DFT results

As2S5 (space group C2/c); r2SCAN+rVV10; S$_{vib}$(50 K): 37.1 J/(mol K); S$_{vib}$(100 K): 88.9 J/(mol K); S$_{vib}$(200 K): 172.2 J/(mol K); S$_{vib}$(298 K): 231.7 J/(mol K); S$_{vib}$(600 K): 346.5 J/(mol K); S$_{vib}$(1000 K): 434.0 J/(mol K)
rhombohedral ScRh(BO$_3$)$_2$ (space group R$\bar{3}$); first-order quasi-harmonic phonons in HSE06 (with r2SCAN's k-mesh correction); α$_L$ (directional avg., 300 K, HSE06): 4.3 ppm/K; HSE06 mean CLTE, 300 K to 1000 K: 5.7 ppm/K; average Grüneisen parameter at 300 K (HSE06): 0.92; HSE06-calculated thermal pressure slope α$_V$·K$_T$ at 300 K: 2.41 MPa/K; Reuss bulk modulus B$_R$ at 300 K (HSE06): 187.3 GPa; heat capacity at constant pressure at 300 K by HSE06: 151 J/(mol K)